Computed values

Formula; Symmetry; Theory; Result
Ba2Fe2OSe2H2; I4/mmm, tetragonal; GGA-PBEsol; "C13 39.39 GPa; C33 60.63 GPa; C44 38.08 GPa; maximum local spin moment 3.249 μ_B; Voigt-Reuss-Hill Poisson ratio ν_VRH 0.269; isotropic aggregate VP 4.186 km/s"
1T-tantalum ditelluride; P-3m1, trigonal; DFT-LDA; "C13 29.69 GPa; C33 67.80 GPa; C44 28.74 GPa; Voigt-Reuss-Hill Poisson ratio ν_VRH 0.239"
SrCa2Ga; P4/mmm, tetragonal; GGA-PBEsol; "C13 16.07 GPa; C33 33.53 GPa; C44 14.86 GPa; Voigt-Reuss-Hill Poisson ratio ν_VRH 0.243; isotropic aggregate VP 3.780 km/s; shear sound speed (polycrystalline) 2.201 km/s"
AuNi2In; I-4m2, tetragonal; GGA-PBEsol; "C13 143.9 GPa; C33 223.3 GPa; C44 53.25 GPa; ħω_p (directional average) 5.214 eV; ħω_p,ab 4.642 eV; free-carrier plasma energy in the c direction 6.201 eV"